Computed values

formula	symmetry	method	remark	energy of H2's fragments side by side in r2SCAN [eV]
(100) Co5Sc2B4 surface	Pbam	r²SCAN	on (100), next to B and Co	-0.86
(010) orthorhombic copper germanium selenide surface	Imm2	r²SCAN	on (010), next to Se	0.88
(001) Sn4Cu9Ba surface	I4/mcm	r²SCAN	on (001), next to Ba and Cu	0.35
(103) TaSr2Na3O6 surface	Fddd	r²SCAN	on (103), nearest to O and Sr	-0.56